Computed values

| Compound | Symmetry | Case | Theory | Remark | Result | experiment |
|---|---|---|---|---|---|---|
| C2H7N4SBr | P-1 | - | r²SCAN+rVV10 | - | magnitude of the Br quadrupole coupling constant 44.2 MHz; highest zero-field quadrupole resonance frequency of the Br nuclei 22.3 MHz | - |
| KTi2H2F11 | P-1 | (1 0 0) face, terminated by 2 F over F | r²SCAN | - | surface relaxation Δz of the outer F atoms (relative to the slab center, outward positive) 0.04 Å | - |
| RbBaDyBr6 | P-31c | - | r²SCAN+rVV10 | - | electron DOS effective mass 5.9 m₀; NC (300 K) 3.6e+20 cm⁻³; CB1–CB2 separation 0.00 eV; hole effective mass 3.4 m₀; hole DOS effective mass 4.6 m₀; 300 K effective density of valence-band states NV 2.5e+20 cm⁻³ | - |
| Sr3Cu2In4 | C2/m | - | r²SCAN | - | Sr 4d projected DOS at the Fermi level (states/eV per Sr atom) 0.43; Cu 3d projected DOS at the Fermi level (states/eV per Cu atom) 0.095; In 5s projected DOS at the Fermi level (states/eV per In atom) 0.027; In 5p projected DOS at the Fermi level (states/eV per In atom) 0.61 | - |
| GaAl2P3 | P3m1 | -1.6% uniaxial strain along [0001] | DFT-LDA | - | calculated smallest direct gap 1.811 eV | - |
| CaYBiSe4 | P2/m | - | r²SCAN+rVV10 | - | elastic constant C46 8.4 GPa | - |
| HfGaSi | Cmcm | - | r²SCAN | - | volume-normalised absorption cross-section of a small spherical particle in water over 400–700 nm 8.9 μm²/μm³; volume-normalised absorption cross-section of a small spherical particle in water over 700–1350 nm 6.8 μm²/μm³ | - |
| Bi2Al4O9 | Pbam | Al vacancy, site 4e at 0 0 0.26 | r²SCAN with HSE06 band edges | further charges may be stable | transition level ε(2−/3−) measured from the VBM 2.20 eV; transition level ε(2−/3−) measured down from the CBM 1.90 eV | - |
| Ag2CdSiS2Se2 | C2 | - | GGA-PBEsol | - | orientationally averaged effective hole mass (harmonic average) 0.992 m₀ | - |
| SrMgZnIn2 | I4mm | - | r²SCAN | - | interband contribution to ε2 at 3 eV 13; interband contribution to ε2 at 5 eV 3.1 | - |
| rhombohedral Sb2TeSe2(0001) with a γ′-Cu3Al(021) overlayer | - | - | r²SCAN+rVV10 | - | closest atomic contact across the interface 2.52 Å | - |
| Sr3MgIrO6 | R-3c | - | r²SCAN | the magnetic order is undecided | net spin moment 0.09 μ_B/atom | - |
| pyrochlore Y2Ti2O7 | Fd-3m | - | HSEsol | - | net spin moment 0.00 μ_B/atom | - |
| 1T-HfTe2 | P-3m1 | +0.8% uniaxial deformation along [11-20] | r²SCAN+D3(BJ) | - | lattice constant a 3.971 Å; cell length c 6.744 Å; D_calc 7.783 g/cm³; mean nearest-neighbour distance 2.876 Å; shortest bond length from Te to its first coordination sphere 2.876 Å; longest Te bond length in the first coordination shell 2.882 Å | unstrained HfTe2 (CdI2 type, P-3m1): a = 3.951, c = 6.659 Å |
| cubic GaP(110) covered by orthorhombic SnS(100) | - | - | r²SCAN+rVV10 with HSE06 band edges | - | conduction-band edge of SnS above that of GaP -0.73 eV | - |
| MnSc2SnO6 | R3 | - | r²SCAN+U | without LO-TO splitting | top zone-centre optical mode 644 1/cm | - |
| Hf4InGeC2 | P-6m2 | - | r²SCAN | - | interband contribution to ε2 at 0.5 eV 29; interband contribution to ε2 at 0.75 eV 24; interband contribution to ε2 at 1 eV 30; interband contribution to ε2 at 1.25 eV 28; interband contribution to ε2 at 1.5 eV 24; interband contribution to ε2 at 2 eV 16 | - |
| MgZnIn2F6 | Fm-3m | - | r²SCAN | - | Vzz(Mg) 0.00 ×10²¹ V/m²; Vzz(Zn) 0.00 ×10²¹ V/m²; Vzz(In) 0.00 ×10²¹ V/m²; Vzz(F) 6.77 ×10²¹ V/m²; EFG asymmetry parameter η at the F site 0.00 | - |
| C8H6N2O2Se4 | P-1 | -0.8% biaxial strain parallel to (100) | mTASK | doubtful | average electron effective mass 0.87 m₀ | - |
| P2TeO6F2 | P-3 | - | r²SCAN+rVV10 | - | in-plane (ab) electron effective mass 2.1 m₀; electron effective mass along c 4.4 m₀ | - |
| BaMn2Sb2 | I4/mmm | - | MS2 | - | ΔHf -0.52 eV per atom | - |
| SnPbSeTe | P63mc | - | BEEF-vdW | - | ΔHf -0.30 eV per atom | - |
| Sr2AgAu3Sb4 | P-4m2 | - | r²SCAN+rVV10 | - | minimum Au–Sb interatomic distance 2.64 Å; minimum Ag–Sb interatomic distance 2.81 Å; minimum Sr–Sb interatomic distance 3.53 Å | - |
| C3H12Ag2Br2N6S3 | P2/c | - | r²SCAN | - | electronic band gap at the r2SCAN level without SOC 3.20 eV | - |
| CrAmO4 | I41/amd | - | r²SCAN+U | - | DOS at EF with SOC 0.54 per eV per atom | - |
| Na4CdP2 | R-3m | - | r²SCAN+rVV10 | - | Cd 4d electron count per atom (filled states) 9.9; DOS-weighted average of E − E_VBM over occupied Cd 4d states -8.59 eV; P 3p electron count per atom (filled states) 4.7; DOS-weighted average of E − E_VBM over occupied P 3p states -1.19 eV | - |
| C11H7Co2N3O7 | P-1 | - | r²SCAN+rVV10 | - | elastic constant C45 -4.9 GPa; elastic constant C46 -5.6 GPa; elastic constant C56 3.7 GPa | - |
| La5AuIn4 | P4/mmm | - | r²SCAN | metallic, and in good metals electrons carry most of the heat | Pugh ratio (K/G) 2.48; speed of longitudinal sound waves 3.29 km s⁻¹; transverse speed of sound 1.68 km s⁻¹; mean sound velocity vm 1.89 km s⁻¹; ΘD 180 K; κph,min 0.38 W/(m·K) | - |
| Y2MgVO6 | P21/c | - | r²SCAN+U | - | electron DOS effective mass 17 m₀; NC (300 K) 1.7e+21 cm⁻³; E(next same-spin CB) − E(lowest CB) 0.00 eV; hole effective mass 16 m₀; hole DOS effective mass 14 m₀; 300 K effective density of valence-band states NV 1.3e+21 cm⁻³ | - |
| Sr2AgZn3Si4 | P-4m2 | - | r²SCAN | - | mean imaginary dielectric constant ε₂ due to interband transitions at wavelengths of 800 to 2500 nm 22 | - |
| Ca2AuO2Br | R-3m | - | vdW-DF3-opt2 | without LO-TO splitting | top zone-centre optical mode 586 1/cm | - |
| Ti8V2Co | C2/m | - | r²SCAN | - | magnitude of the Co quadrupole coupling constant 13.5 MHz; highest zero-field quadrupole resonance frequency of the Co nuclei 2.81 MHz | - |